Q: What does DFT (r2SCAN) give for La2Pd4GaGe3 in P-4m2?
A: The N_5d(EF) of La in states/(eV·La atom) is 0.83, the N_4f(EF) of La in states/(eV·La atom) is 0.085, the N_4d(EF) of Pd in states/(eV·Pd atom) is 0.30, the N_4s(EF) of Ga in states/(eV·Ga atom) is 0.041, the N_4p(EF) of Ga in states/(eV·Ga atom) is 0.53 and the N_4s(EF) of Ge in states/(eV·Ge atom) is 0.033.